Formula & Space group & Method & Result \\
\hline
KLiScBr$_5$ & C2/c & r2SCAN+rVV10 & electron effective mass m$_e$* at 3° from c 1.2 m₀; electron mass in a direction 3° away from the perpendicular to the b–c plane 8.3 m₀; electron effective mass along [010] 32 m₀ \\
zinc antimonate & P$\bar{3}$1m & DFT (r2SCAN) & effective mass of electrons in the (001) plane 0.25 m₀; electron effective mass m$_e$* along the c direction 0.29 m₀ \\
Na2CeAs2 & P-3m1 & r2SCAN+rVV10 & effective mass of electrons in the (001) plane 42 m₀ \\
CdRhIO$_6$ & P$\bar{3}$1c & DFT (r2SCAN) & effective mass of electrons in the (001) plane 0.64 m₀; electron effective mass m$_e$* along the c direction 0.44 m₀ \\
C$_{18}$H$_{18}$N$_2$ & P$\bar{1}$ & r2SCAN+rVV10 & electron effective mass at 2° from [1$\bar{1}$$\bar{1}$] 7.4 m₀; effective electron mass along a direction 22° from [010] 15 m₀; electron mass in a direction 28° away from the perpendicular to the b–c plane 46 m₀ \\
gadolinium molybdate & P$\bar{4}$2$_1$m & DFT (r2SCAN) & effective mass of electrons in the (001) plane 2.5 m₀; electron effective mass m$_e$* along the c direction 2.0 m₀ \\
Cu(O$_2$)(SeO$_3$) & P2$_1$2$_1$2$_1$ & DFT (r2SCAN) & electron effective mass m$_e$* along the c direction 3.5 m₀; electron effective mass along [010] 12 m₀; electron effective mass along the a axis 31 m₀ \\
Sr$_3$HfV$_2$O$_9$ & C2 & r2SCAN+U & electron effective mass along [010] 0.67 m₀; electron effective mass at 21° from [101] 2.1 m₀ \\
LaPuZn$_2$As$_2$O$_2$ & P4mm & DFT (r2SCAN) & effective mass of electrons in the (001) plane 3.4 m₀; electron effective mass m$_e$* along the c direction 7.1 m₀ \\
Pb$_3$GeBr$_8$ & R$\bar{3}$m & r2SCAN+rVV10 & effective mass of electrons in the (001) plane 0.37 m₀ \\
LiPmGeO$_4$ & Pbcn & DFT (r2SCAN) & electron effective mass along the a axis 0.43 m₀; electron effective mass along [010] 0.48 m₀; electron effective mass m$_e$* along the c direction 0.57 m₀ \\
K$_2$BiHCl$_6$ & P1 & r2SCAN+rVV10 & electron effective mass at 18° from [101] 2.3 m₀; electron effective mass at 9° from [011] 4.1 m₀; electron effective mass at 12° from [11$\bar{1}$] 5.0 m₀ \\
PbMgSn2Cl8 & P2/m & r2SCAN+rVV10 & electron effective mass m$_e$* at 11° from c 0.84 m₀; electron effective mass along [010] 0.87 m₀; electron mass in a direction 11° away from the perpendicular to the b–c plane 1.6 m₀ \\
Rb$_3$InS$_3$ & C2/m & r2SCAN+rVV10 & electron effective mass at 20° from [101] 0.32 m₀; electron effective mass along [010] 0.35 m₀; electron effective mass at 12° from [10$\bar{1}$] 0.42 m₀ \\
RbScSnCl$_6$ & P312 & r2SCAN+rVV10 & electron effective mass m$_e$* along the c direction 43 m₀ \\
Ba$_5$Si$_2$N$_6$ & C2/m & DFT (r2SCAN) & electron effective mass along [010] 0.35 m₀; electron effective mass at 28° from [101] 1.3 m₀; electron effective mass at 9° from [10$\bar{1}$] 4.9 m₀ \\
FrNa$_2$PS$_4$ & I$\bar{4}$2m & r2SCAN+rVV10 & effective mass of electrons in the (001) plane 0.99 m₀; electron effective mass m$_e$* along the c direction 0.56 m₀ \\
Na$_2$Mn(NH$_2$)$_4$ & P2$_1$/c & DFT (r2SCAN) & electron effective mass m$_e$* at 4° from the (001) normal 0.42 m₀; electron effective mass along [010] 0.45 m₀; electron effective mass along a direction 4° from [100] 0.51 m₀ \\
AgMgF6 & P-31c & DFT (r2SCAN) & effective mass of electrons in the (001) plane 15 m₀; electron effective mass m$_e$* along the c direction 9.3 m₀ \\
double perovskite NaNd$_2$IrO$_6$ & - & DFT (r2SCAN) & electron effective mass m$_e$* at 5° from c 5.6 m₀; electron mass in a direction 5° away from the perpendicular to the b–c plane 15 m₀; electron effective mass along [010] 37 m₀ \\
Ba$_3$NI$_3$ & C2/m & r2SCAN+rVV10 & electron effective mass along a direction 12° from [100] 0.33 m₀; electron effective mass m$_e$* at 12° from the (001) normal 0.40 m₀; electron effective mass along [010] 0.47 m₀ \\
SrLaMgNbO$_6$ & I$\bar{4}$ & DFT (r2SCAN) & effective mass of electrons in the (001) plane 2.5 m₀; electron effective mass m$_e$* along the c direction 1.2 m₀ \\
MgMnS$_2$ & R3m & DFT (r2SCAN) & effective mass of electrons in the (001) plane 1.5 m₀; electron effective mass m$_e$* along the c direction 1.5 m₀ \\
Sr2YNbO6 & C2/m & DFT (r2SCAN) & electron effective mass along [010] 0.57 m₀; electron effective mass m$_e$* along the c direction 0.74 m₀; m$_e$* (⊥ bc) 18 m₀ \\
Rb$_2$Ce$_2$NpS$_6$ & C2/m & r2SCAN+rVV10 & electron effective mass along [010] 10 m₀; electron effective mass along a direction 4° from [100] 30 m₀ \\
triclinic manganese iron tin oxide Mn₂FeSnO₆ & P1 & r2SCAN+U & electron effective mass m$_e$* at 20° from c 1.7 m₀; electron effective mass at 4° from [1$\bar{1}$1] 6.9 m₀; electron effective mass m* along a direction tilted 25° from the reciprocal axis b* 15 m₀ \\
K$_2$CeMgTe$_4$ & P2/m & r2SCAN+rVV10 & electron effective mass along [010] 16 m₀ \\
monoclinic strontium titanium molybdenum oxide Sr₂TiMoO₆ & C2/m & r2SCAN+U & electron effective mass along [010] 0.49 m₀; electron effective mass along a direction 2° from [100] 0.52 m₀; electron effective mass m$_e$* at 2° from the (001) normal 4.6 m₀ \\
Nd$_2$OsO$_5$ & I4/m & DFT (r2SCAN) & effective mass of electrons in the (001) plane 24 m₀; electron effective mass m$_e$* along the c direction 0.32 m₀ \\
CaCo$_4$(TeO$_3$)$_4$Cl$_2$ & C2/c & r2SCAN+U+rVV10 & electron effective mass along [010] 2.8 m₀; electron effective mass m$_e$* at 8° from c 3.0 m₀; electron mass in a direction 8° away from the perpendicular to the b–c plane 8.2 m₀ \\
AcVAsO$_6$ & P312 & r2SCAN+U & effective mass of electrons in the (001) plane 11 m₀; electron effective mass m$_e$* along the c direction 11 m₀ \\
GdCrRuO6 & Cc & r2SCAN+U & electron effective mass at 6° from [101] 12 m₀; electron effective mass along a direction 21° from [100] 24 m₀; electron effective mass along [010] 41 m₀ \\